Simulation summary

## LiCaN in Pnma
optB86b-vdW results
cell volume per atom: 14.1 Å3/atom

## calcite lutetium orthoborate in R-3c, rhombohedral
PBEsol results
remark: without LO-TO splitting
ω_max(Γ): 1230 cm⁻¹